Within LDA, V4GaS8 in F-43m, no. 216 is found to have a magnetic moment of 0.01 μB per formula unit.

Within r2SCAN+rVV10, Cs3PtGe4 in P42/mcm, no. 132 is found to have a total spin moment of 0.00 μB/formula unit.

Within vdW-DF-cx, Ti4NbTe4 in I4/m, no. 87 is found to have a magnetic moment of 0.00 μB/formula unit.

Zr2VW3 in R-3m, no. 166 was studied in PBE, where its net magnetic moment equals 0.00 μB/formula unit.

BaSrPdTiO6 in F-43m was studied in r2SCAN+rVV10, where its total spin moment equals 0.00 μB/formula unit.

Within r2SCAN+U, Mn3O4F2 in P1, no. 1 is found to have a net magnetic moment of 7.00 μB per formula unit.

Within r²SCAN, YAsO4 in Cmcm, no. 63 is found to have a magnetic moment of 0.00 μB/formula unit.

Within r²SCAN, Cs2KCr2F9 in P63/mmc, no. 194 is found to have a total spin moment of 0.00 μB per formula unit.

Within r²SCAN, Bi3Ir3O11 in Pn-3 (remark: the magnetic order is undecided) is found to have a total magnetic moment of 0.00 μB per formula unit.

Within r²SCAN, KPd2SiTe4 in I-42m, no. 121 is found to have a net moment per formula unit of 0.00 μB.

Within r²SCAN, RbCaVI2Cl4 in C2, no. 5 (remark: another spin order may be lower) is found to have a total spin moment of 2.00 μB per formula unit.

Within HSE06, CoF3 in C2/c is found to have a magnetic moment of 0.00 μB per formula unit.

Within r²SCAN, TlSc4Se3 in Cmmm, no. 65 is found to have a magnetic moment per formula unit of 0.00 μB.

Within r²SCAN, CdInPS in I212121, no. 24 is found to have a net magnetisation per formula unit of 0.00 μ_B.

CrHfCN in P4/mmm, no. 123 was studied in WC (remark: another spin order may be lower), where its net moment equals 2.23 μB/formula unit.

BaFe2As2 in I4/mmm, no. 139 was studied in r²SCAN, where its net magnetic moment equals 0.00 μB per formula unit.

Within r2SCAN+rVV10, Hg3Cd3Zn2S8 in R3m, no. 160 is found to have a magnetic moment of 0.00 μB/formula unit.

Within r²SCAN, LiMgPt2 in P-6m2, no. 187 is found to have a magnetic moment of 0.00 μB per formula unit.

Within r²SCAN, Sc2MgIr in Fm-3m, no. 225 is found to have a total spin moment per formula unit of 0.00 μB.

Hf4Zr3N in Cmc21, no. 36 was studied in r²SCAN, where its total spin moment equals 0.00 μB per formula unit.

Within r2SCAN+rVV10, CoNiGeAs in Pmn21 is found to have a magnetic moment of 0.66 μB per formula unit.

Within HSE06, Be2GeO4 in I-42d, no. 122 is found to have a magnetic moment of 0.00 μB/formula unit.

TaMoC in P-3m1, no. 164 was studied in r²SCAN, where its total spin moment equals 0.00 μB/formula unit.

KIrPbH6 in F-43m was studied in r²SCAN, where its net magnetic moment equals 0.00 μB per formula unit.

Within r²SCAN, Cs2KLuH6 in Fm-3m, no. 225 is found to have a net moment of 0.00 μB/formula unit.

Within r2SCAN+rVV10, PdSb2F14 in P-1, no. 2 is found to have a magnetic moment of 0.00 μB per formula unit.

CuMn2O5(OH) in Pmn21, no. 31 was studied in r²SCAN, where its net magnetic moment equals 0.00 μB/formula unit.

LaCr2P2 in I4/mmm was studied in HSE03 (remark: other calculations of this phase find no net moment), where its net magnetic moment equals 5.11 μB/formula unit.

NaF in Pm-3m, no. 221 was studied in r²SCAN, where its net magnetisation per formula unit equals 0.00 μ_B.

Within rVV10+U, Sm2ZnSi in P4/mmm, no. 123 (remark: another spin order may be lower) is found to have a total magnetic moment per formula unit of 12.29 μB.

Sc2H2S in P-3m1, no. 164 was studied in r²SCAN, where its total magnetic moment per formula unit equals 0.00 μB.

Within r2SCAN+U, BaBiVO6 in P3 is found to have a net moment of 0.00 μB/formula unit.